Simulation summary

crystal	space group	system	theory	remark	result
La3FeGa5	No. 189	-	DFT (r2SCAN)	-	plasma frequency 1.57 eV; RMS Fermi velocity 2.15 ×10⁵ m/s; ρ_0 × λ 46.1 ×10⁻¹⁶ Ω m²; ħω_p,min 1.49 eV; largest principal plasma frequency 1.73 eV; ρλ product along the best axis 38.5 ×10⁻¹⁶ Ω m²
(100) SrCo2N2 surface	No. 140	9.0 Å slab	hybrid DFT (HSE06)	doubtful: it includes the strain energy of another functional's geometry	specific surface energy 1.80 J/m²
Hf4Ru5Al	P4/mmm	-	DFT (r2SCAN)	-	real part ε_1 of the complex permittivity for 633 nm light 7.7; optical dielectric constant (imaginary part, 633 nm) 21
Cs2Gd2Bi2S	No. 139	-	r²SCAN+rVV10	-	average volume of cesium atoms by Bader partitioning 43.9 Å³; average volume of gadolinium atoms by Bader partitioning 20.1 Å³; average volume of bismuth atoms by Bader partitioning 58.9 Å³; average volume of sulfur atoms by Bader partitioning 28.0 Å³
V2Mn	No. 139	-	r²SCAN with spin–orbit coupling	-	orbital moment per V atom (M ∥ c) -0.012 μ_B; orbital moment μ_L of V for spins parallel to the a axis -0.012 μ_B
Fe2B3	No. 194	-	DFT (r2SCAN)	-	DOS near E_F (about ±0.4 eV) 0.335 states/eV per atom
HgSnBi2	No. 225	-	DFT (r2SCAN)	-	a-axis lattice constant 7.724 Å; ρ_calc 10.63 g/cc; average nearest-neighbor distance ⟨d_NN⟩ 3.345 Å; shortest bond length from Sn to its first coordination sphere 3.345 Å; longest Sn–neighbour distance in the first coordination sphere 3.345 Å
Ti2Te3	No. 167	-	r²SCAN+rVV10	-	average volume of titanium atoms by Bader partitioning 11.6 Å³; average volume of tellurium atoms by Bader partitioning 35.3 Å³
LaTeF	No. 194	hole-type charge carriers	r²SCAN with spin–orbit coupling	The undoped crystal's own electrons and holes change the coefficient by 10 μV/K or more up to 10¹⁸ per cm³ at 900 K, and the second set's often at heavier doping and lower temperature too. Those values hang on the gap, and on giving electrons and holes the same relaxation time. r2SCAN usually makes a gap too narrow. HSE06 gives these bands a gap of 1.36 eV	peak relaxation-time-normalized power factor at 300 K with S at least 100 μV K⁻¹ in absolute value 2.6 ×10¹⁰ W/(m K² s); peak relaxation-time-normalized power factor at 600 K with S at least 100 μV K⁻¹ in absolute value 12 ×10¹⁰ W/(m K² s)
Mg3MnN4	No. 31	-	DFT (r2SCAN)	-	log-log slope of magnetic moment versus volume 0.82; K 133 GPa
Ba2PdOsO6	C2/m	-	DFT (r2SCAN)	-	calculated band gap 0.00 eV
LaCo4Sn3Sb9	No. 1	-	Boltzmann equation in r²SCAN+rVV10	-	relative coherence contribution to the lattice thermal conductivity at 300 K (BTE, r2SCAN) 3.87 %; max-to-min anisotropy ratio of the phonon thermal conductivity at 300 K from r²SCAN BTE calculations 1.10; lowest directional κ_L at 300 K (r2SCAN, phonon BTE) 3.97 W/(m K); mean relative phonon linewidth at 300 K (BTE, r2SCAN) 0.73 %; mean κ_lat at T = 300 K obtained by solving the phonon Boltzmann equation with r2SCAN force constants 4.17 W/(m K)